DFT results

With HSE06 + spin-orbit coupling, we obtain for electron transport in AgIn5Se4S4 (space group P-42m) an absolute Seebeck coefficient S(T = 300 K) at doping level N = 1e+18 cm⁻³ of -275 μV/K, an absolute Seebeck coefficient S(T = 300 K) at doping level N = 1e+19 cm⁻³ of -108 μV/K and an absolute Seebeck coefficient S(T = 300 K) at doping level N = 1e+20 cm⁻³ of -29 μV/K.